Calculated properties

formula & space group & method & shortest distance from Au to its first shell of neighbours [Å] & longest distance from Au to its first shell of neighbours [Å] \\
\hline
MnAu8Cu2 intermetallic & C2/m & PBEsol & 2.674 & 3.044 \\